{"formula": "Co3 Ir4 Ru1", "sg": "P4/mmm", "xc": "r2SCAN meta-GGA", "unit cell volume (Z = 1) [Å³]": 103.6}
{"formula": "Bi2 Pd1 Pt1", "sg": "P-3m1", "xc": "PET-OMat-S (machine-learned potential)", "unit cell volume [Å³]": 93.78, "number of formula units Z": 1}